Calculated properties

## tantalum(IV) selenide (Fmm2, #42)
HSE06+D3(BJ) results
unit-cell volume (Z = 4): 248.7 Å³